First-principles data

According to r²SCAN on a learned potential's paths, interstitial Mg (Mg_i) diffusion in dimagnesium tricarbide (Mg2C3) (C2/m, monoclinic) (ion charge: 2, path: the easiest) has a migration energy of 0.44 eV.
According to r²SCAN, the AlIrTiMg (100) surface (F-43m, cubic) (top layer half a plane of TiAl, then MgIr, from the bulk band edges) has a surface electron affinity (EA) of 2.78 eV.